A native Si interstitial in Al2SiTe (I-42d) was studied in r²SCAN+rVV10 with HSE06 band edges, where its zero-phonon line (ZPL) for electron capture at q = +2 equals 0.96 eV, its reorganization energy for electron capture by the q = +2 defect equals 0.31 eV, its mean energy of the phonons coupled to electron capture by a center of charge +2 equals 23 meV, its lower-bound Huang-Rhys factor for capture of an electron by the defect with charge +2 equals 13.7, its classical activation energy for non-radiative electron capture by a centre of charge +2 equals 0.34 eV and its PL band maximum ħω_max for radiative capture of a CBM electron in charge state +2 equals 0.65 eV. Within r²SCAN with HSE06 band edges, a S-for-O substitution in triclinic Ag2Mo2O7 (site 2i at 0.14 0.75 0.84) (remark: further charges may be stable) is found to have a zero-phonon line (ZPL) for electron capture at q = +1 of 2.23 eV, a reorganization energy for electron capture by the q = +1 defect of 0.64 eV, a mean energy of the phonons coupled to electron capture by a center of charge +1 of 41 meV, a classical activation energy for non-radiative electron capture by a centre of charge +1 of 0.99 eV, a PL band maximum ħω_max for radiative capture of a CBM electron in charge state +1 of 1.59 eV and a luminescence band width at room temperature for capture of an electron by the defect with charge +1 of 0.47 eV. An O-for-S substitution in r-BS was studied in r²SCAN+rVV10 with HSE06 band edges, where its ZPL for capture of a valence-band hole (initial charge state -1) equals 2.32 eV, its Franck–Condon shift for hole capture at charge -1 equals 0.61 eV, its avg. phonon energy (h⁺ capture at q = -1) equals 47 meV, its lower limit of the Huang-Rhys parameter for hole capture at q = -1 equals 13.0, its classical barrier ΔEb for non-radiative hole capture in the -1 charge state equals 1.19 eV and its emission peak energy for radiative hole capture in charge state -1 equals 1.71 eV. Within r²SCAN with HSE06 band edges, a Na-for-Sr substitution in Sr(OH)2 (Pnma) (remark: further charges may be stable) is found to have a zero-phonon line (ZPL) for electron capture at q = 0 of 4.16 eV, a reorganization energy for electron capture by the q = 0 defect of 1.78 eV, a mean energy of the phonons coupled to electron capture by a center of charge 0 of 104 meV, a lower-bound Huang-Rhys factor for capture of an electron by the defect with charge 0 of 17.2, a classical activation energy for non-radiative electron capture by a centre of charge 0 of 0.79 eV and a PL band maximum ħω_max for radiative capture of a CBM electron in charge state 0 of 2.37 eV. A native Ge interstitial in zinc blende Ge0.5Si0.5 (F-43m) was studied in r²SCAN with HSE06 band edges, where its ZPL for capture of a valence-band hole (initial charge state +1) equals 0.55 eV, its Franck–Condon shift for hole capture at charge +1 equals 0.10 eV, its emission peak energy for radiative hole capture in charge state +1 equals 0.45 eV and its FWHM at room temperature of the luminescence from hole capture by a centre of charge +1 equals 0.17 eV. The Fe interstitial in AlN was studied in DD-RSH-CAM, where its ZPL for capture of a valence-band hole (initial charge state 0) equals 5.55 eV, its Franck–Condon shift for hole capture at charge 0 equals 1.28 eV, its avg. phonon energy (h⁺ capture at q = 0) equals 75 meV, its lower limit of the Huang-Rhys parameter for hole capture at q = 0 equals 17.0, its classical barrier ΔEb for non-radiative hole capture in the 0 charge state equals 3.58 eV and its emission peak energy for radiative hole capture in charge state 0 equals 4.28 eV. C on O's site in La2Pd2O5 (P42/m) (site 8k at 0.2 0.59 0.24) was studied in r²SCAN with HSE06 band edges, where its zero-phonon line (ZPL) for electron capture at q = +2 equals 1.68 eV, its reorganization energy for electron capture by the q = +2 defect equals 0.35 eV, its mean energy of the phonons coupled to electron capture by a center of charge +2 equals 44 meV, its lower-bound Huang-Rhys factor for capture of an electron by the defect with charge +2 equals 8.0, its classical activation energy for non-radiative electron capture by a centre of charge +2 equals 1.26 eV and its PL band maximum ħω_max for radiative capture of a CBM electron in charge state +2 equals 1.33 eV. A native O interstitial in BaGa2Ge2O8 (P2_1/c) was studied in r²SCAN with HSE06 band edges, where its ZPL for capture of a valence-band hole (initial charge state -1) equals 2.94 eV and its Franck–Condon shift for hole capture at charge -1 equals 2.40 eV. A Fe-for-Ga substitution in luzonite-type In0.25Ga0.75N was studied in r²SCAN with HSE06 band edges, where its zero-phonon line (ZPL) for electron capture at q = +1 equals 1.54 eV. Within r²SCAN with HSE06 band edges, a vacant O site in MgSO4 (Cmcm) (site 8g at 0.23 0.46 0.25) (remark: further charges may be stable) is found to have a zero-phonon line (ZPL) for electron capture at q = +1 of 5.92 eV, a reorganization energy for electron capture by the q = +1 defect of 1.95 eV, a mean energy of the phonons coupled to electron capture by a center of charge +1 of 93 meV, a lower-bound Huang-Rhys factor for capture of an electron by the defect with charge +1 of 20.9, a classical activation energy for non-radiative electron capture by a centre of charge +1 of 2.03 eV and a PL band maximum ħω_max for radiative capture of a CBM electron in charge state +1 of 3.97 eV. A Zn antisite on the Se site in ordered Mg0.5Zn0.5Se (P3m1) (site 1a at 0 0 0.62) was studied in r²SCAN+rVV10 with HSE06 band edges (remark: further charges may be stable), where its ZPL for capture of a valence-band hole (initial charge state +1) equals 1.43 eV, its Franck–Condon shift for hole capture at charge +1 equals 0.61 eV, its avg. phonon energy (h⁺ capture at q = +1) equals 18 meV, its lower limit of the Huang-Rhys parameter for hole capture at q = +1 equals 33.0, its classical barrier ΔEb for non-radiative hole capture in the +1 charge state equals 0.28 eV and its emission peak energy for radiative hole capture in charge state +1 equals 0.82 eV. A Mg-for-Al substitution in BaSr2AlO4F (I4/mcm) was studied in r²SCAN with HSE06 band edges (remark: further charges may be stable), where its zero-phonon line (ZPL) for electron capture at q = 0 equals 4.77 eV, its reorganization energy for electron capture by the q = 0 defect equals 1.26 eV, its mean energy of the phonons coupled to electron capture by a center of charge 0 equals 52 meV, its lower-bound Huang-Rhys factor for capture of an electron by the defect with charge 0 equals 24.4, its classical activation energy for non-radiative electron capture by a centre of charge 0 equals 2.43 eV and its PL band maximum ħω_max for radiative capture of a CBM electron in charge state 0 equals 3.51 eV. Within r²SCAN with HSE06 band edges, a vacant Er site in ErMoO4F (P2_1/c) is found to have a zero-phonon line (ZPL) for electron capture at q = -2 of 2.91 eV, a reorganization energy for electron capture by the q = -2 defect of 1.58 eV, a mean energy of the phonons coupled to electron capture by a center of charge -2 of 58 meV, a lower-bound Huang-Rhys factor for capture of an electron by the defect with charge -2 of 27.2, a classical activation energy for non-radiative electron capture by a centre of charge -2 of 0.28 eV and a PL band maximum ħω_max for radiative capture of a CBM electron in charge state -2 of 1.33 eV. Within r²SCAN with HSE06 band edges, a Sn-for-Bi substitution in high-temperature monoclinic BiPO4 (remark: further charges may be stable) is found to have a zero-phonon line (ZPL) for electron capture at q = 0 of 2.95 eV, a reorganization energy for electron capture by the q = 0 defect of 1.27 eV, a mean energy of the phonons coupled to electron capture by a center of charge 0 of 66 meV, a lower-bound Huang-Rhys factor for capture of an electron by the defect with charge 0 of 19.1, a classical activation energy for non-radiative electron capture by a centre of charge 0 of 0.56 eV and a PL band maximum ħω_max for radiative capture of a CBM electron in charge state 0 of 1.68 eV. Within r²SCAN with HSE06 band edges, a C-for-P substitution in BaSi7P10 (P1) (site 1a at 0.35 0.43 0.25) is found to have a zero-phonon line (ZPL) for electron capture at q = 0 of 1.00 eV, a reorganization energy for electron capture by the q = 0 defect of 0.19 eV, a mean energy of the phonons coupled to electron capture by a center of charge 0 of 43 meV, a lower-bound Huang-Rhys factor for capture of an electron by the defect with charge 0 of 4.6, a classical activation energy for non-radiative electron capture by a centre of charge 0 of 0.82 eV and a PL band maximum ħω_max for radiative capture of a CBM electron in charge state 0 of 0.80 eV. Within r²SCAN with HSE06 band edges, a Mn-for-Zn substitution in ZnInGaO4 (R3m) is found to have a zero-phonon line (ZPL) for electron capture at q = +2 of 1.77 eV, a reorganization energy for electron capture by the q = +2 defect of 1.05 eV, a mean energy of the phonons coupled to electron capture by a center of charge +2 of 67 meV and a lower-bound Huang-Rhys factor for capture of an electron by the defect with charge +2 of 15.6.